Calculated properties

Formula; Space group; Method; Remark; Magnetic moment [μB per formula unit]
barium cobalt manganese oxide (BaCoMn2O6); C2/m, No. 12; DFT (r2SCAN); another spin order may be lower; 9.0